First-principles data

formula, symmetry, functional, result
Ca2Eu2BiAsO, I4mm, r²SCAN+rVV10, magnetic moment 2.00 μB per atom
A15 V3Pt, Pm-3n, r²SCAN, real relative permittivity (n² − k²) at 633 nm -11; dielectric loss factor ε″ at 633 nm wavelength 41